## TlRaIO6 (P312)
r2SCAN results
average on-site force constant of Tl: 235 N/m
average on-site force constant of Ra: 79 N/m
average on-site force constant of I: 791 N/m
average on-site force constant of O: 199 N/m